First-principles data

With r2SCAN+rVV10, we obtain for monoclinic Na<sub>3</sub>PaCl<sub>7</sub> (Cm) a Bader volume averaged over Na sites of 9.7 Å3, a Bader volume averaged over Pa sites of 19.1 Å3 and a Bader volume averaged over Cl sites of 32.8 Å3.
Calculations on tetragonal CaAuIn<sub>3</sub> (I4mm) with DFT-r2SCAN yield a Bader volume averaged over Ca sites of 16.0 Å3, a Bader volume averaged over Au sites of 30.6 Å3 and a Bader volume averaged over In sites of 26.5 Å3.
With DFT-r2SCAN, we obtain for ScHf4Zr3N8 (R-3m) a Bader volume averaged over Sc sites of 9.0 Å3, a Bader volume averaged over Hf sites of 10.9 Å3, a Bader volume averaged over Zr sites of 11.7 Å3 and a Bader volume averaged over N sites of 12.5 Å3.
With DFT-r2SCAN, we obtain for hexagonal Bi<sub>2</sub>Si<sub>3</sub>O<sub>9</sub> (P6<sub>3</sub>/m) a Bader volume averaged over Bi sites of 19.1 Å3, a Bader volume averaged over Si sites of 2.8 Å3 and a Bader volume averaged over O sites of 16.0 Å3.